DFT results

Within r²SCAN, CuGaO3SSr2 in P4/nmm (T/K = 300) is found to have a wavenumber below which vibrational modes carry 50% of the heat current of 76 cm⁻¹ and a wavenumber below which vibrational modes carry 90% of the heat current of 374 cm⁻¹.
Electrons in F2Hg in Fm-3m was studied in r2SCAN+SOC, where its 600 K Seebeck coefficient when doped to 1e+18 carriers per cubic centimeter equals -436 μV K⁻¹, its 600 K Seebeck coefficient when doped to 1e+19 carriers per cubic centimeter equals -243 μV K⁻¹ and its 600 K Seebeck coefficient when doped to 1e+20 carriers per cubic centimeter equals -87 μV K⁻¹.
Within rSCAN, AlAsB2P2 in Imm2 ((100)-plane biaxial strain: -0.5%) is found to have a calculated energy band gap of 0.48 eV.
Within HSE06+SOC, electrons in CuNb3O8 in P21/c is found to have a 300 K Seebeck coefficient when doped to 1e+18 carriers per cubic centimeter of -677 μV K⁻¹, a 300 K Seebeck coefficient when doped to 1e+19 carriers per cubic centimeter of -479 μV K⁻¹, a 300 K Seebeck coefficient when doped to 1e+20 carriers per cubic centimeter of -284 μV K⁻¹ and a 300 K Seebeck coefficient when doped to 1e+21 carriers per cubic centimeter of -115 μV K⁻¹.
AlGaIrNi in P4mm was studied in r²SCAN, where its DOS at the Fermi level (SOC included) equals 0.37 per eV per atom.
C20H20N2O6 in P-1 was studied in r2SCAN+rVV10, where its 2p orbital population per N atom (occupied states) equals 3.6 and its mean energy of the filled nitrogen 2p states measured from the valence band edge equals -5.14 eV.
Within r2SCAN+U, Fe2La2O7Ra in I4/mmm is found to have a calculated min. direct gap of 2.80 eV and a calculated Eg (with SOC) of 2.74 eV.
Co6La12Mg in Im-3 was studied in r²SCAN, where its volume magnetization μ0M equals 0.016 T and its spin polarization of the density of states at the Fermi level equals -1 %.